Calculated properties

According to r²SCAN+rVV10, rubidium lithium manganese telluride (RbLiMnTe<sub>2</sub>) in I-4m2 has a formation energy relative to the convex hull of 0.0 meV per atom, a cohesive energy (E<sub>coh</sub>) of 3.24 eV atom⁻¹, a crystal density of 4.44 g/cc and a formation energy with SOC of -1.052 eV atom⁻¹.